DFT results

Compound & Symmetry & Functional & Result \\
\hline
PrI2Cl & Cmcm, No. 63 & r²SCAN+rVV10 & conventional cell volume 566.9 Å³; number of formula units Z 4 \\
elemental silver & - & PBE+D3 & cell volume (4 atoms) 66.92 Å³ \\
SnSc3N & Pm-3m, No. 221 & r2SCAN & cell volume 87.80 Å³; number of formula units Z 1 \\
BiZr & P4/nmm, No. 129 & PET-OMAD-S (machine-learned potential) & cell volume (4 atoms) 97.45 Å³ \\
SrBaF2Cl2 & Imma, No. 74 & PET-MAD-S 1.6 (machine-learned potential) & volume of the unit cell 522.1 Å³; number of formula units Z 4 \\
CrCaSiO4 & F222, No. 22 & r²SCAN+rVV10 & unit cell volume (56 atoms) 655.8 Å³; volume per atom 11.71 Å³ \\
MgInPO4 & R-3 & r²SCAN+rVV10 & cell volume (hexagonal axes, Z = 6) 610.7 Å³; volume per atom 14.54 Å³ \\
Y2ScAlO6 & R-3 & r2SCAN & cell volume V (hexagonal axes) 339.4 Å³; number of atoms in the cell 30 \\
SnHgPb2Te4 & P2/m, No. 10 & r2SCAN & unit-cell volume (8 atoms) 260.2 Å³; volume per atom 32.52 Å³ \\
CuCaAs2O7 & P21/c, No. 14 & r2SCAN & cell volume V (Z = 4) 568.0 Å³ \\
Pb4Sn2Sb2O13 & Imm2 & PBE & unit cell volume 615.4 Å³; number of formula units Z 2; volume per atom 14.65 Å³ \\
rock-salt BaO & Fm-3m & PET-OMAD-S (machine-learned potential) & unit cell volume (Z = 4) 167.3 Å³ \\
GaInMgO4 & Imma, No. 74 & HSE06 & unit cell volume 315.6 Å³; number of formula units Z 4; volume per atom 11.27 Å³ \\
FeAcPH & P4/nmm, No. 129 & r2SCAN & unit cell volume 139.4 Å³; number of atoms in the cell 8; volume per atom 17.43 Å³ \\
Heusler MnRh2Sn & Fm-3m & PW91 & unit cell volume (Z = 4) 250.5 Å³ \\
β-cobalt monoaluminide & - & PBEsol & cell volume V 22.66 Å³; number of formula units Z 1 \\